First-principles data

formula & space group & system & theory & computed optical gap (first bright exciton, based on the G₀W₀ band gap) [eV] \\
\hline
triclinic In3Sn(PF6)3Cl2 & P1, triclinic & gap: G0W0 & the Bethe-Salpeter equation (on r2SCAN's bands, from G0W0's gap) & 5.10 \\